First-principles data

At the r2SCAN level, Co45B27Y18Fe10 metallic glass (remark: a learned potential made the glass) shows a vibrational entropy (300 K) of 3.12 k_B per atom and a ZPE of 49.7 meV/atom.

At the r2SCAN level, NiAs-type niobium(II) sulfide (NbS) shows an E_hull of 79 meV/atom, a cohesion energy of 5.77 eV atom⁻¹, an electronic density of states at the Fermi level N(E_F) of 0.68 per eV per atom, an unrenormalized Sommerfeld coefficient γ_0 of 3.20 mJ/(mol K²) and a mass density of 6.65 g/cm³.

At the r2SCAN level, hexagonal Ti3MnNi2Ga3 (#189) shows an E_hull of 145 meV/atom, a cohesion energy of 4.27 eV atom⁻¹, an electronic density of states at the Fermi level N(E_F) of 0.62 per eV per atom, an unrenormalized Sommerfeld coefficient γ_0 of 13.05 mJ/(mol K²) and a mass density of 7.05 g/cm³.

At the r2SCAN level, orthorhombic TiGeO4 (#65) shows a linear CTE α_avg (300 K) of 5.448 ppm/K, an average Grüneisen parameter at 300 K of 1.306, a molar heat capacity at constant pressure and 300 K of 106.98 J/(mol K) and an entropy S at T = 298.15 K of 88.02 J/(mol K).

According to PBEsol+DMFT, monoclinic Ni3Pd3InSn (#6) (+1% biaxial strain in the (010) plane) has a linear specific heat coefficient γ of 13.568 mJ/(mol K²).

According to r2SCAN, tetragonal MgMnPdPt (#119) has an E_hull of 24 meV/atom, a cohesion energy of 4.40 eV atom⁻¹, an electronic density of states at the Fermi level N(E_F) of 0.22 per eV per atom, an unrenormalized Sommerfeld coefficient γ_0 of 2.04 mJ/(mol K²), a mass density of 10.41 g/cm³ and a DFT+SOC formation energy of -0.704 eV atom⁻¹.

According to r2SCAN, tetragonal Y2PdPt3Ga4 (#115) has an E_hull of 12 meV/atom, a cohesion energy of 5.09 eV atom⁻¹, an electronic density of states at the Fermi level N(E_F) of 0.51 per eV per atom, an unrenormalized Sommerfeld coefficient γ_0 of 12.0 mJ/(mol K²), a mass density of 10.42 g/cm³ and a DFT+SOC formation energy of -1.004 eV atom⁻¹.

According to PBEsol+DMFT, monoclinic CoPt7Ge2 (#8) has a linear specific heat coefficient γ of 67.42 mJ/(mol K²).

At the r2SCAN level, monoclinic Ag4ZnIn2 (#12) shows an E_hull of 65 meV/atom, a cohesion energy of 2.53 eV atom⁻¹, an electronic density of states at the Fermi level N(E_F) of 0.27 per eV per atom, an unrenormalized Sommerfeld coefficient γ_0 of 4.41 mJ/(mol K²) and a mass density of 8.97 g/cm³.

According to r2SCAN, Pd5Pt6Au (Immm) has an E_hull of 34 meV/atom, a cohesion energy of 4.85 eV atom⁻¹, an electronic density of states at the Fermi level N(E_F) of 1.58 per eV per atom, an unrenormalized Sommerfeld coefficient γ_0 of 44.8 mJ/(mol K²), a mass density of 17.2 g/cm³ and a DFT+SOC formation energy of -0.026 eV atom⁻¹.

At the r2SCAN level, CoCu3Ga6 (P3m1) shows an E_hull of 19 meV/atom, a cohesion energy of 3.47 eV atom⁻¹, an electronic density of states at the Fermi level N(E_F) of 0.22 per eV per atom, an unrenormalized Sommerfeld coefficient γ_0 of 5.3 mJ/(mol K²) and a mass density of 7.73 g/cm³.

At the PBEsol+DMFT level, tetragonal TiPtAuZn (#119) shows a linear specific heat coefficient γ of 7.736 mJ/(mol K²).

At the r2SCAN level, CuGa5O8 (F-43m) shows a 50 K vibrational entropy of 17 J/(mol K), a 100 K vibrational entropy of 62 J/(mol K), a 200 K vibrational entropy of 165 J/(mol K), a 298 K vibrational entropy of 260 J/(mol K), a 600 K vibrational entropy of 470 J/(mol K) and a 1000 K vibrational entropy of 641 J/(mol K).

According to r2SCAN, orthorhombic Sc3Pd4Ge2Si2 (#71) has an E_hull of 0.0 meV/atom, a cohesion energy of 5.08 eV atom⁻¹, an electronic density of states at the Fermi level N(E_F) of 0.41 per eV per atom, an unrenormalized Sommerfeld coefficient γ_0 of 10.6 mJ/(mol K²) and a mass density of 6.95 g/cm³.

According to PBEsol, rhombohedral barium titanium oxide (BaTiO3) (at 4 GPa) has a softest optical mode frequency at q = 0 (negative if unstable) of 145.6 1/cm, a linear CTE α_avg (300 K) of 4.460 ppm/K, an in-plane (⊥ c) coefficient of linear thermal expansion at 300 K of 5.854 ppm/K, a linear thermal expansion coefficient parallel to the c axis at 300 K of 1.673 ppm/K, an average Grüneisen parameter at 300 K of 0.759 and a molar heat capacity at constant pressure and 300 K of 101.00 J/(mol K). In the lab, BaTiO3 (P4mm) at ambient pressure shows a linear thermal expansion coefficient of 6 10⁻⁶/K (273 to 323 K), a linear thermal expansion coefficient of 6.2 10⁻⁶/K (single crystal, along c, 277 to 293 K) and a heat capacity of 100 J/(mol K). In the lab, BaTiO3 (tetragonal perovskite, P4mm) at ambient pressure shows a Grüneisen parameter of 1 (293 K). In the lab, BaTiO3 (tetragonal, P4mm) at ambient pressure shows a linear thermal expansion coefficient of 15.7 10⁻⁶/K (single crystal, in the basal plane, 293 K).

At the PBEsol+DMFT level, beta-niobium subnitride (Nb2N) shows a linear specific heat coefficient γ of 2.940 mJ/(mol K²).

According to r²SCAN, harmonic, Ir2OsTe6 (Pnma) (element: Te) has a ratio of the frequencies just above and just below the lowest phonon gap in r2SCAN (1 for a gapless spectrum) of 1, a vibrational zero-point energy at the r²SCAN level of 27.4 meV/atom, a S_vib(298 K, r2SCAN) of 320.4 J/(mol K), an average vibrational frequency of Te (r2SCAN) of 151 1/cm, a tellurium mean force constant ⟨F⟩ calculated with r2SCAN of 185 N/m and an RMS displacement of Te along one axis at 0 K (r2SCAN) of 0.0317 angstrom.

According to r²SCAN+rVV10, orthorhombic TeF4 (tellurium(IV) fluoride) (#19) has a Cv (T = 50 K) of 29.0 J/(mol K), a Cv (T = 100 K) of 57.0 J/(mol K), a Cv (T = 200 K) of 89.0 J/(mol K), a Cv (T = 298 K) of 104.0 J/(mol K), a Cv (T = 600 K) of 118.5 J/(mol K) and a Cv (T = 1000 K) of 122.5 J/(mol K).

According to r2SCAN, Eu5Re2O12 (C2/m) has an E_hull of 0.0 meV/atom, a cohesion energy of 5.93 eV atom⁻¹, an electronic density of states at the Fermi level N(E_F) of 0.70 per eV per atom, an unrenormalized Sommerfeld coefficient γ_0 of 31.2 mJ/(mol K²), a mass density of 8.14 g/cm³ and a DFT+SOC formation energy of -2.774 eV atom⁻¹.

At the PBEsol+DMFT level, the (100) surface of Ta4CoSi (I422) (12.2 Å film) shows a linear specific heat coefficient γ of 13.002 mJ/(mol K²).

At the r2SCAN level, CoPt5Sb (P4/mmm) shows an E_hull of 4 meV/atom, a cohesion energy of 5.31 eV atom⁻¹, an electronic density of states at the Fermi level N(E_F) of 0.46 per eV per atom, an unrenormalized Sommerfeld coefficient γ_0 of 7.56 mJ/(mol K²), a mass density of 16.53 g/cm³ and a DFT+SOC formation energy of -0.184 eV atom⁻¹.

At the PBEsol+DMFT level, monoclinic FeAuSb4 (#10) shows a linear specific heat coefficient γ of 10.626 mJ/(mol K²).

According to PBEsol, harmonic, tetragonal ScCo2B2 (#139) has an ω_upper/ω_lower for the first phonon band gap (PBEsol, 1 if none) of 1.24, a zero-point vibrational energy calculated with PBEsol of 66.9 meV/atom and a PBEsol vibrational entropy S_vib at 298 K of 85.0 J/(mol K).

At the r2SCAN level, Sr6CaZr(BO3)6 (R-3) shows a 50 K vibrational entropy of 48 J/(mol K), a 100 K vibrational entropy of 176 J/(mol K), a 200 K vibrational entropy of 426 J/(mol K), a 298 K vibrational entropy of 624 J/(mol K), a 600 K vibrational entropy of 1062 J/(mol K) and a 1000 K vibrational entropy of 1430 J/(mol K).